Ca2AgSn (space group P4/mmm) was studied in r2SCAN, where its real part of the dielectric function at 633 nm equals -5.0 and its imaginary permittivity ε″ at 633 nm equals 11.
MgNbRu2 (space group P4/mmm) was studied in r2SCAN, where its Mg-site V_zz equals 0.05 ×10²¹ V/m², its magnesium electric field gradient (EFG) asymmetry parameter equals 0.00, its size of the Mg NMR quadrupolar coupling C_Q equals 0.245 MHz, its highest nuclear quadrupole resonance frequency of magnesium equals 0.073 MHz, its Nb-site V_zz equals 2.42 ×10²¹ V/m² and its niobium electric field gradient (EFG) asymmetry parameter equals 0.00.
BaNb2O3(PO4)2 (space group R-3m) was studied in r2SCAN (remark: has imaginary modes), where its lowest phonon frequency ω_min (imaginary shown as negative) equals -102 1/cm, its phonon cut-off frequency ν_max equals 1197 1/cm and its highest zone-centre LO frequency equals 1197 1/cm.
RbTa(PO4)2 (space group P-3) was studied in HSE06, where its theoretical minimum direct energy gap equals 5.42 eV, its theoretical SOC-corrected band gap equals 5.27 eV and its theoretical direct gap E_g,dir with spin-orbit coupling included equals 5.30 eV.
Within r2SCAN, Ni3In2Se2 shandite is found to have a mean Ni Bader volume of 12.8 Å^3, a mean In Bader volume of 19.0 Å^3 and a mean Se Bader volume of 21.7 Å^3.
Within r2SCAN, CrMn2SnN (space group P4/mmm) is found to have a density of states at the Fermi energy including spin-orbit interaction of 0.30 per eV per atom.
Within r2SCAN+rVV10, I41/amd LuVO4(110) on I41/amd YVO4(110), fit 2 is found to have a work of separation per unit area of 2.27 J m⁻², a smallest cross-interface atomic separation of 2.23 angstrom and an interface dipole potential of 0.301 eV.
Within r2SCAN, the (010) surface of TaNbO5 (space group Cc) (ending in 2 O over O, from the bulk band edges) is found to have a surface electron affinity (EA) of 4.34 eV.
Within HSE06, K2VO2F3 (space group Pnma) is found to have a theoretical minimum direct energy gap of 4.80 eV and a theoretical SOC-corrected band gap of 4.80 eV.
Sc2ZrIn3 (space group P4/mmm) was studied in r2SCAN, where its volume scaling exponent of the magnetic moment equals 0.74 and its B equals 81.2 GPa.
Within r2SCAN, H4PbNCl3 (space group R3) is found to have a ΔE_f of -0.89 eV per atom.
Within r2SCAN, ScHfMo4 (space group F-43m) is found to have a volume of 18.0 Å3/atom.